{"compound": "BaNiP", "space_group": "Cmce", "method": "DFT-r2SCAN", "cell volume [Å³]": 539.5, "number of atoms in the cell": 24}
{"compound": "tetragonal AuCu8", "space_group": "#139", "method": "DFT-r2SCAN", "unit cell volume (Z = 2) [Å³]": 218.9, "volume per atom [Å³]": 12.16}